DFT results

Y3Pa4C10 [I4/mmm] | r²SCAN | B0: 154 GPa
Sr2Ge2Si [Pmmn] | r²SCAN | average volume per atom: 28 Å³ per atom